Computed values

HSE06 run on trigonal KAgFe2Cl8 [P-3m1] finished: magnitude of the largest Fe magnetic moment within atomic spheres = 3.91 μB, magnitude of the largest Cl magnetic moment within atomic spheres = 0.17 μB
HSE06 run on hexagonal MnAl6Sn2 [P-62m] (remark: doubtful) finished: bulk elastic modulus = 62 GPa
r2SCAN run on rhombohedral AgCoSe2 [R-3m] finished: energy above the hull (EAH) = 16 meV/atom, E_coh per atom = 3.41 eV/atom, density = 6.72 g cm⁻³
MS-B86bl run on monoclinic InGa5N3PAs2 [Cm] (remark: doubtful: it includes the strain energy of another functional's geometry) finished: formation energy = 0.1 eV/atom
r²SCAN+D4 run on TiSe5 [Cmcm] finished: magnetization M = 0.0 μ_B/atom
r2SCAN run on tetragonal SrIr2Ge2 (101) [I4/mmm], terminated by half a layer of Sr over Ir finished: direction-averaged surface stress (tensile positive) = 0.4 N/m
r²SCAN+rVV10 run on tetragonal K4U3S10 [I4mm] finished: average QTAIM charge of K = 0.86 e, average QTAIM charge of U = 2.16 e, average QTAIM charge of S = -0.99 e
r²SCAN+rVV10 run on hexagonal SrAg [P63/mmc] finished: G = 10 GPa, tensile modulus = 26 GPa